triclinic K6CuSi2O8 (P-1) was studied in r²SCAN+U, where its electric field gradient V_zz at Cu equals -3.23 ×10²¹ V/m², its Cu quadrupolar asymmetry parameter η_Q equals 0.69, its Cu quadrupolar coupling constant C_Q (absolute value) equals 17.2 MHz, its highest pure quadrupole resonance frequency of copper equals 9.26 MHz, its electric field gradient V_zz at Si equals 2.76 ×10²¹ V/m² and its Si quadrupolar asymmetry parameter η_Q equals 0.40. TiNi2Rh (P4/mmm) was studied in DFT (r2SCAN), where its electric field gradient V_zz at Ti equals 0.77 ×10²¹ V/m², its Ti quadrupolar asymmetry parameter η_Q equals 0.00, its Ti quadrupolar coupling constant C_Q (absolute value) equals 4.61 MHz, its highest pure quadrupole resonance frequency of titanium equals 0.988 MHz, its electric field gradient V_zz at Ni equals 2.33 ×10²¹ V/m² and its Ni quadrupolar asymmetry parameter η_Q equals 0.14. La2Pt3Ge (Pmm2) was studied in DFT (r2SCAN), where its electric field gradient V_zz at Ge equals 11.3 ×10²¹ V/m², its Ge quadrupolar asymmetry parameter η_Q equals 0.10, its Ge quadrupolar coupling constant C_Q (absolute value) equals 53.8 MHz and its highest pure quadrupole resonance frequency of germanium equals 8.95 MHz. Within r²SCAN+rVV10, triclinic C14H20N2NiO8S2 (P-1) is found to have an electric field gradient V_zz at N of -6.45 ×10²¹ V/m², a N quadrupolar asymmetry parameter η_Q of 0.03, a N quadrupolar coupling constant C_Q (absolute value) of 3.19 MHz, a highest pure quadrupole resonance frequency of nitrogen of 2.41 MHz, an electric field gradient V_zz at Ni of -6.30 ×10²¹ V/m² and a Ni quadrupolar asymmetry parameter η_Q of 0.08. MgInGaF6 (P312) was studied in DFT (r2SCAN), where its electric field gradient V_zz at F equals 7.74 ×10²¹ V/m² and its F quadrupolar asymmetry parameter η_Q equals 0.52. hexagonal CaAu6Zn6 intermetallic (P6/mmm) was studied in DFT (r2SCAN), where its electric field gradient V_zz at Ca equals 0.86 ×10²¹ V/m², its Ca quadrupolar asymmetry parameter η_Q equals 0.00, its Ca quadrupolar coupling constant C_Q (absolute value) equals 0.851 MHz, its highest pure quadrupole resonance frequency of calcium equals 0.182 MHz, its electric field gradient V_zz at Zn equals 2.56 ×10²¹ V/m² and its Zn quadrupolar asymmetry parameter η_Q equals 0.52. Within r²SCAN+U, Mg4W2O9 (C2/c) is found to have an electric field gradient V_zz at W of 20.4 ×10²¹ V/m² and a W quadrupolar asymmetry parameter η_Q of 0.25. Within DFT (r2SCAN), tetragonal TiVMoMn intermetallic (P4mm) is found to have an electric field gradient V_zz at Ti of 0.25 ×10²¹ V/m², a Ti quadrupolar asymmetry parameter η_Q of 0.00, a Ti quadrupolar coupling constant C_Q (absolute value) of 1.52 MHz, a highest pure quadrupole resonance frequency of titanium of 0.326 MHz, an electric field gradient V_zz at V of 0.11 ×10²¹ V/m² and a V quadrupolar asymmetry parameter η_Q of 0.00.